At the r2SCAN+rVV10 level, monoclinic C4H7CuNO5 (P2_1/c) shows a distance to the convex hull of 144 meV per atom, a cohesive energy of 4.59 eV atom⁻¹ and a D_calc of 2.18 g/cc.
According to r2SCAN+rVV10, orthorhombic C6H7NO3S (Pca2_1) has a distance to the convex hull of 183 meV per atom, a cohesive energy of 4.79 eV atom⁻¹ and a D_calc of 1.56 g/cc.